First-principles data

1. B_Ge or B_Si at the Si0.5Ge0.5/Ge(001) heterointerface, areal density 1.55 × 10¹⁴ cm⁻²: hybrid DFT (HSE06) (remark: the alloy is an ordered stand-in) dopant segregation energy (interface minus Ge bulk) 0.03 eV, ΔE_seg (Si0.5Ge0.5 bulk → interface) -0.13 eV, solute partitioning energy from germanium into Si0.5Ge0.5 0.16 eV
2. Heusler FeCo2Si: DFT (r2SCAN) computed VBM–CBM gap 0.00 eV